DFT results

| crystal | space group | system | method | remark | result |
|---|---|---|---|---|---|
| Bi3In | C222 | - | r2SCAN+rVV10 | - | width of hyperbolic range 0.00 eV; mean interband ε2 from 800 to 2500 nm 68 |
| AgCdInSe3 | Cm | (010) surface | r2SCAN+rVV10 | - | surface energy 0.44 J/m² |
| AuV3N | Pm-3m | - | r2SCAN + spin-orbit coupling | - | orbital moments (spins along [111], V) -0.021 μB; orbital moments (spins along [1 −1 0], V) -0.016 μB |
| Au3PdCa4 | I4/mmm | - | DFT-r2SCAN | - | mean Bader basin volume (Ca) 13.7 Å³; mean Bader basin volume (Pd) 30.6 Å³; mean Bader basin volume (Au) 32.8 Å³ |
| Mg2La3Sb3O14 | R-3m | - | DFT-r2SCAN | - | shear modulus 89.5 GPa; Young's modulus 226 GPa; Poisson ratio 0.26; density 6.08 g/cm³; hydrostatic bulk modulus 160 GPa; universal anisotropy index 0.03 |
| MoNb2TaC4 | P1 | Cm order | PET-MAD-S 1.6 (machine-learned potential) | - | volume 11.1 Å³ per atom |
| BiLa2N | P4/nmm | - | r2SCAN + spin-orbit coupling | The undoped crystal's own electrons and holes change the coefficient by 10 μV/K or more up to 10²⁰ per cm³ at 300 K, up to 10²⁰ at 600 K and up to 10²¹ at 900 K, and the second set's often at heavier doping and lower temperature too. Those values, of which some even have their sign reversed, hang on the overlap, and on giving electrons and holes the same relaxation time. r2SCAN can close a real gap | undoped carriers of each sign (300 K) 9.2e+19 per cm³; undoped carriers of each sign (600 K) 1.4e+20 per cm³; undoped carriers of each sign (900 K) 2e+20 per cm³ |
| beta-Nb2N | - | - | DFT-r2SCAN | - | elongation of the equilibrium shape 1.08; flatness of the equilibrium shape 1; share of the equilibrium shape on its main form of face 47 %; mean surface energy of the equilibrium shape 2.59 J/m²; formation energy of a 5 nm particle -0.777 eV per atom; sphericity of the equilibrium shape 0.95 |
| Li8MgNi | R-3m | - | DFT-r2SCAN | - | net moment 0.00 μB per atom |
| Pt3Pd3Mg2 | Pmmm | - | DFT-r2SCAN | - | absorption of a small sphere in water (400 to 700 nm) 16 μm²/μm³; absorption of a small sphere in water (700 to 1350 nm) 4.1 μm²/μm³ |
| YbP5 | P21/m | - | DFT-r2SCAN | - | mean Bader basin volume (Yb) 16.1 Å³; mean Bader basin volume (P) 20.9 Å³ |
| Pd3Ge | Pm-3m | - | DFT-HSE06 | - | volume 14.7 Å³ per atom |